DFT results

DFT (r2SCAN) predicts that Mg4IrPtAl2 in #187 (remark: metallic, and in good metals electrons carry most of the heat) has a ratio of bulk to shear moduli (K/G) of 1.96, a compressional wave velocity of 5.12 km s⁻¹, a transverse acoustic velocity of 2.82 km s⁻¹, an average sound speed v_avg of 3.14 km s⁻¹, a Debye temperature T_D of 360 K and a glass limit of κ_lat of 0.89 W/mK.
DFT (r2SCAN) gives Li4Zn(NH2)6 in #20 a stiffness matrix element C44 of 16.8 GPa, a stiffness matrix element C55 of 13.6 GPa and a stiffness matrix element C66 of 15.8 GPa.
DFT (r2SCAN) predicts that La3NiRh2InSn2 in #38 has an average interband ε₂ between 800 and 2500 nm of 28.
r2SCAN+U predicts that Mg3FeO4 in #11 has a maximum sphere-projected spin moment of 3.41 Bohr magnetons.